Computed values

Task: estimate the r2SCAN+rVV10 result for Sc2WTe5 in P1.
Answer: volume of the unit cell (Z = 8) 1827 Å³

Task: estimate the r²SCAN result for MgPtSi in #44.
Answer: volume of the unit cell (Z = 4) 195.7 Å³ and volume per atom 16.31 Å³

Task: estimate the r²SCAN result for α-BaZr(PO₄)₂ in #12.
Answer: volume of the unit cell 360.5 Å³, number of atoms in the cell 24 and volume per atom 15.02 Å³

Q: What does r2SCAN+rVV10 give for CsBeBr3 in R3m?
A: The volume of the unit cell (hexagonal axes) is 493.8 Å³, the number of atoms in the cell is 15 and the volume per atom is 32.92 Å³.

Task: estimate the AM05 result for BaPb2O3 in Immm.
Answer: volume of the unit cell (12 atoms) 226.3 Å³

Q: What does r²SCAN give for C36 TaZn₂?
A: The volume of the unit cell is 349.0 Å³ and the number of formula units Z is 8.

Q: What does optB88-vdW give for Nb₃CB₂ in #38?
A: The volume of the unit cell is 296.1 Å³ and the number of atoms in the cell is 24.

Q: What does r2SCAN+rVV10 give for CeGdSi2I2 in P3m1?
A: The volume of the unit cell (Z = 1) is 171.4 Å³.

Task: estimate the r2SCAN+rVV10 result for Ba₂HfTiSe₆ in #166.
Answer: volume of the unit cell (hexagonal axes, 60 atoms) 1621 Å³ and volume per atom 27.02 Å³

Task: estimate the PBEsol result for ScNi₄As₂ in #136.
Answer: volume of the unit cell 182.0 Å³ and number of atoms in the cell 14

Q: What does vdW-DF-C09 give for SrCd₆Zn₂Ag₂ in #38?
A: The volume of the unit cell is 448.7 Å³ and the number of formula units Z is 2.

Q: What does PBE give for CsYHf₂O₆ in #123?
A: The volume of the unit cell is 141.3 Å³, the number of formula units Z is 1 and the volume per atom is 14.13 Å³.

Task: estimate the r²SCAN result for BaCl₂·2H₂O in #129.
Answer: volume of the unit cell (Z = 2) 261.0 Å³ and volume per atom 14.50 Å³

Task: estimate the r²SCAN result for AuCu in #141.
Answer: volume of the unit cell (Z = 4) 117.1 Å³ and volume per atom 14.64 Å³

Q: What does MACE-MPA-0 (machine-learned potential) give for ZrNi2 in Fd-3m?
A: The volume of the unit cell is 335.7 Å³ and the number of atoms in the cell is 24.

Q: What does r²SCAN give for Cs₂GaReO₆ in #2?
A: The volume of the unit cell is 430.4 Å³ and the number of formula units Z is 2.

Q: What does PBE+D4 give for copper(II) chloride in #225?
A: The volume of the unit cell (Z = 4) is 226.6 Å³.

Q: What does r²SCAN give for La3Bi2Se in P-3m1?
A: The volume of the unit cell is 204.0 Å³ and the number of formula units Z is 1.

Task: estimate the MACE-MPA-0 (machine-learned potential) result for Zr4Al2SbP in Pm.
Answer: volume of the unit cell 155.2 Å³, number of atoms in the cell 8 and volume per atom 19.40 Å³

Task: estimate the MACE-MPA-0 (machine-learned potential) result for SiZr₃O₈ in #115.
Answer: volume of the unit cell (Z = 1) 135.0 Å³

Task: estimate the r²SCAN result for LaPtAu in #189.
Answer: volume of the unit cell 203.8 Å³ and number of formula units Z 3

Q: What does MACE-MPA-0 (machine-learned potential) give for delafossite InAgO₂ in #166?
A: The volume of the unit cell (hexagonal axes, 12 atoms) is 186.9 Å³ and the volume per atom is 15.57 Å³.

Task: estimate the r2SCAN+D3(BJ) result for In₂SeS in #156.
Answer: volume of the unit cell 448.6 Å³, number of formula units Z 4 and volume per atom 28.04 Å³

Q: What does r²SCAN give for In₃AlNAs₃ in #8?
A: The volume of the unit cell is 372.2 Å³ and the number of formula units Z is 2.

Task: estimate the PBEsol result for Mg₄PdAu₂ in #166.
Answer: volume of the unit cell (hexagonal axes, 21 atoms) 386.4 Å³

Task: estimate the optB88-vdW result for WSeTe in P63mc.
Answer: volume of the unit cell (Z = 2) 145.0 Å³

Q: What does HSE06 give for TaAg5Zn4 in P4/mmm?
A: The volume of the unit cell is 162.7 Å³ and the number of atoms in the cell is 10.

Task: estimate the r²SCAN result for CeMn₂GeN in #63.
Answer: volume of the unit cell (Z = 4) 323.4 Å³

Task: estimate the r²SCAN result for Mg2Al3MoS8 in R-3m.
Answer: volume of the unit cell (hexagonal axes) 809.8 Å³ and number of formula units Z 3

Q: What does SevenNet-0 (machine-learned potential) give for TaWGeSi₃ in #99?
A: The volume of the unit cell (6 atoms) is 88.09 Å³ and the volume per atom is 14.68 Å³.

Q: What does PET-OMat-S (machine-learned potential) give for Cd₄CoCu₃ in #123?
A: The volume of the unit cell (8 atoms) is 128.6 Å³ and the volume per atom is 16.07 Å³.

Q: What does r²SCAN give for NiSnSb₂ in #2?
A: The volume of the unit cell (Z = 4) is 381.6 Å³.